* zinc molybdenum nitride (Zn4MoN4) in P-43m: r2SCAN unit cell volume 108.6 Å³, number of atoms in the cell 9, volume per atom 12.07 Å³
* tantalum niobium boride (Ta2NbB4) in Immm: SevenNet-l3i5 (machine-learned potential) unit cell volume 146.7 Å³, number of atoms in the cell 14, volume per atom 10.48 Å³
* intermetallic BaCd in Pm-3m: PBEsol unit cell volume (2 atoms) 71.40 Å³, volume per atom 35.70 Å³
* ordered KBr0.5Cl0.5 in P4/mmm: PBEsol unit cell volume (4 atoms) 131.9 Å³
* manganese vanadium oxide (MnV2O6) in C222: r2SCAN unit cell volume 348.1 Å³, number of atoms in the cell 18
* intermetallic Cr3Fe in Pm-3n: r2SCAN unit cell volume (Z = 2) 96.56 Å³
* Al2Se3 in P61: r2SCAN unit cell volume 760.2 Å³, number of atoms in the cell 30
* indium gold oxide (In3Au5O4) in C2/m: PBE unit cell volume (Z = 2) 480.9 Å³
* GeIrO4 in Cmmm: r2SCAN unit cell volume (12 atoms) 121.1 Å³
* GeSiC in C2/m: SevenNet-0 (machine-learned potential) unit cell volume (12 atoms) 175.9 Å³, volume per atom 14.66 Å³
* β-HgS in F-43m: r2SCAN unit cell volume 210.7 Å³, number of atoms in the cell 8
* Ag3AsSe3 in R3c: r2SCAN+rVV10 unit cell volume (hexagonal axes, Z = 6) 966.4 Å³
* HfZr2Fe9 in R-3m: r2SCAN unit cell volume (hexagonal axes) 509.8 Å³, number of atoms in the cell 36
* InAlNSb in P2221: PBEsol unit cell volume 165.6 Å³, number of formula units Z 2, volume per atom 20.70 Å³
* manganese nickel nitride (Mn2Ni2N) in I4/mmm: PBE unit cell volume 107.4 Å³, number of formula units Z 2, volume per atom 10.74 Å³
* AlNbO4 in P-4m2: PBEsol unit cell volume (Z = 1) 58.36 Å³
* CuMnF5 in P21/c: PBE+U unit cell volume 364.6 Å³, number of atoms in the cell 28, volume per atom 13.02 Å³
* copper hafnium nitride (CuHf6N4) in R-3m: r2SCAN unit cell volume (hexagonal axes, 33 atoms) 453.8 Å³
* VWIrNi in Pmmm: MS0 unit cell volume (4 atoms) 52.43 Å³
* 24R-SiC in R3m: GFN1-xTB (tight binding) unit cell volume (hexagonal axes) 541.6 Å³, number of formula units Z 24
* lanthanum zinc platinum oxide (La2ZnPtO6) in P21/c: MACE-MPA-0 (machine-learned potential) unit cell volume (20 atoms) 261.8 Å³
* copper magnesium sulfide (Cu2Mg9S10) in P-3m1: PBEsol unit cell volume (21 atoms) 356.2 Å³
* Y2Sc3Al2InN8 in Pmm2: PBE unit cell volume 190.1 Å³, number of formula units Z 1, volume per atom 11.88 Å³
* Nb4CN2 in I-4m2: HSE06 unit cell volume 166.7 Å³, number of atoms in the cell 14